DFT results

1. triclinic BaTi6O12 (P-1): r2SCAN+U net moment 2.00 μB/formula unit
2. tetragonal ZrCu2Si2 (I4/mmm): r2SCAN meta-GGA net moment 0.00 μB/formula unit